Calculated properties

At the r2SCAN level, GeSiO4 (space group Cmmm) shows a cell volume of 102.5 Å³ and a number of formula units Z of 2.
At the LDA level, Ru3Rh (space group Pmm2) shows a unit cell volume of 52.68 Å³ and a number of atoms in the cell of 4.
According to PBEsol, IrSiS (space group P21/c) has a unit cell volume of 187.4 Å³ and a number of formula units Z of 4.
According to HSE06, CoNi2Cu (space group R-3m) has a conventional cell volume (hexagonal axes, Z = 3) of 134.8 Å³.
According to PET-OMat-S (machine-learned potential), Ba2SSe (space group R-3m) has a cell volume (hexagonal axes, 12 atoms) of 425.6 Å³.
At the HSE06 level, ZnScInSSe3 (space group P1) shows a unit cell volume (7 atoms) of 191.6 Å³.
According to r²SCAN+D3(BJ), Hf2Ti2Te3S3Se2 (space group P1) has a volume of the unit cell (12 atoms) of 298.4 Å³.
At the MS1 level, Na2HfTeO6 (space group R-3) shows a cell volume (hexagonal axes) of 357.4 Å³, a number of formula units Z of 3 and a volume per atom of 11.91 Å³.
At the vdW-DF-cx level, Cs2SnClBr5 (space group I4mm) shows a cell volume of 613.7 Å³, a number of atoms in the cell of 18 and a volume per atom of 34.10 Å³.
At the PET-OMat-S (machine-learned potential) level, Ir3HgN (space group Pm-3m) shows a cell volume of 72.34 Å³ and a number of formula units Z of 1.
At the r2SCAN level, K2BaOsO6 (space group Fm-3m) shows a volume of the unit cell (40 atoms) of 693.2 Å³.
According to r²SCAN+U, Pb2FeVO6 (space group P4/mmm) has a unit-cell volume (Z = 2) of 243.2 Å³.
According to r2SCAN, CsAl(SeO4)2 (space group P-3) has a conventional cell volume (Z = 1) of 191.6 Å³.
At the HSE06 level, Ca3CdO4 (space group Pmmm) shows a unit-cell volume (8 atoms) of 109.4 Å³.
At the HSE06 level, Li6Ni3Fe5CrO15 (space group P-1) shows a unit-cell volume of 536.4 Å³, a number of atoms in the cell of 60 and a volume per atom of 8.940 Å³.
According to optB86b-vdW, Cs5TlPo2S (space group Amm2) has a unit cell volume of 822.4 Å³ and a number of formula units Z of 2.
At the PET-MAD-S 1.6 (machine-learned potential) level, InAlN2 (space group Pmn21) shows a volume of the unit cell of 101.8 Å³, a number of formula units Z of 2 and a volume per atom of 12.72 Å³.
According to PET-MAD-S 1.6 (machine-learned potential), RbVN2 (space group Fd-3m) has a volume of the unit cell (32 atoms) of 558.8 Å³.
According to r²SCAN+rVV10, Nb8Pb (space group I4/mmm) has a cell volume (18 atoms) of 334.5 Å³.
According to PET-OMat-S+D3(BJ) (machine-learned potential), cubic boron antimonide has a volume of the conventional unit cell of 142.4 Å³ and a number of atoms in the cell of 8.
According to r2SCAN, YV2Co10 (space group Immm) has a volume of the unit cell of 320.8 Å³, a number of atoms in the cell of 26 and a volume per atom of 12.34 Å³.
According to rev-vdW-DF2, FeNi2Te4 (space group C2/m) has a cell volume V of 278.1 Å³, a number of atoms in the cell of 14 and a volume per atom of 19.86 Å³.
According to mBEEF, Ag7In (space group Fm-3m) has a cell volume V (Z = 4) of 572.8 Å³ and a volume per atom of 17.90 Å³.
At the rigid-ion Morse (force field) level, zinc oxide (space group P42/mnm) shows a conventional cell volume (Z = 4) of 97.17 Å³.